AuAlTeSe [P4mm] (at a pressure of 2 GPa) was studied in DFT (PBEsol), where its DOS within ~0.2 eV of EF equals 0.235 states/eV per atom.